With PET-OMAD-S (machine-learned potential), we obtain for Na in C2/m (remark: doubtful) a mean linear thermal expansivity at 300 K of 49.57 ppm/°C, an average Grüneisen parameter at 300 K of 1.068, a molar heat capacity at constant pressure and 300 K of 25.69 J/(mol K) and an entropy at 298.15 K of 47.18 J/(mol K). Measurements on Na (Im-3m) find a linear thermal expansion coefficient of 72.5 10⁻⁶/K and a Grüneisen parameter of 1.25 (293 K, from expansion). Measurements on Na (bcc, Im-3m) find a heat capacity of 28.4 J/(mol K) (298 K) and a standard entropy of 51.3 J/(mol K) (298 K).
With PBEsol, quasi-harmonic to first order, at constant pressure, with the electrons' part, if any, we obtain for CaGeN2 in I-42d a heat capacity at constant pressure at 300 K by PBEsol of 75.6 J/(mol K).